When rhombohedral Ba2MnTcO6 (R3m, No. 160) is calculated with r²SCAN+U, the unit cell volume (hexagonal axes) is 798.6 Å³, the number of atoms in the cell is 60 and the volume per atom is 13.31 Å³. When AuSbSe (C2/c) is calculated with r²SCAN+rVV10, the unit cell volume is 588.7 Å³ and the number of formula units Z is 8. We ran r²SCAN on stannite-type Cu2CdSiTe4 and found that its unit cell volume (16 atoms) is 448.2 Å³ and its volume per atom is 28.01 Å³. We ran r²SCAN on rhombohedral Y3O (R-3c, No. 167) and found that its unit cell volume (hexagonal axes, Z = 6) is 560.3 Å³ and its volume per atom is 23.34 Å³. When tetragonal HfZnBi (I4/mmm, No. 139) is calculated with PBEsol, the unit cell volume is 260.5 Å³, the number of formula units Z is 4 and the volume per atom is 21.71 Å³. We ran r²SCAN on hexagonal Hf2PtP2 (P63/mmc, No. 194) and found that its unit cell volume (Z = 2) is 172.2 Å³ and its volume per atom is 17.22 Å³. We ran r²SCAN on cubic Pr3CdN (Pm-3m, No. 221) and found that its unit cell volume (Z = 1) is 131.2 Å³. When LiLaSbH (P4/nmm) is calculated with r²SCAN, the unit cell volume (Z = 2) is 161.3 Å³. We ran r²SCAN on tetragonal PbHfO3 (I4cm, No. 108) and found that its unit cell volume is 282.4 Å³ and its number of formula units Z is 4. We ran rev-vdW-DF2 on rutile TiO2 (P42/mnm) and found that its unit cell volume (Z = 2) is 62.94 Å³. We ran r²SCAN+rVV10 on NaTlSr2Cl6 (R3) and found that its unit cell volume (hexagonal axes, 30 atoms) is 925.2 Å³. When hexagonal BN (P-6m2, No. 187) is calculated with GFN1-xTB (tight binding), the unit cell volume is 37.04 Å³ and the number of atoms in the cell is 4. We ran PBE on M'-YTaO4 (P2/c, No. 13) and found that its unit cell volume (Z = 2) is 151.1 Å³. When tetragonal Nb8Pd (I4/mmm, No. 139) is calculated with MACE-MPA-0 (machine-learned potential), the unit cell volume (Z = 2) is 321.4 Å³. We ran PBE on cubic IrAs2 (Pa-3, No. 205) and found that its unit cell volume is 217.0 Å³ and its number of atoms in the cell is 12. When α-CW2 (P-3m1, No. 164) is calculated with HSE06, the unit cell volume is 37.14 Å³ and the number of formula units Z is 1. We ran HSE06 on tetragonal BeCP2 (I-42d, No. 122) and found that its unit cell volume (Z = 8) is 619.3 Å³. We ran r²SCAN+U on rhombohedral CuRh3O6 (R3, No. 146) and found that its unit cell volume (hexagonal axes) is 311.1 Å³ and its number of atoms in the cell is 30. When cubic TiCr3N4 (Pm-3m, No. 221) is calculated with PBEsol (remark: not the ground state), the unit cell volume is 69.84 Å³ and the number of atoms in the cell is 8. We ran PBEsol on Y4BiSbS3 (P-6m2) and found that its unit cell volume is 483.5 Å³, its number of formula units Z is 2 and its volume per atom is 26.86 Å³. When monoclinic Mg6Y3ScCo4 (Cm, No. 8) is calculated with r²SCAN+rVV10, the unit cell volume is 580.6 Å³ and the number of atoms in the cell is 28. We ran PBEsol on cubic TiAuAl (F-43m, No. 216) and found that its unit cell volume is 220.3 Å³, its number of atoms in the cell is 12 and its volume per atom is 18.36 Å³. We ran r²SCAN on orthorhombic RhPdZnGa (Cmm2, No. 35) and found that its unit cell volume is 110.0 Å³ and its number of atoms in the cell is 8. We ran RPBE on smithsonite (ZnCO3) (R-3c, No. 167) and found that its unit cell volume (hexagonal axes) is 305.8 Å³ and its number of atoms in the cell is 30.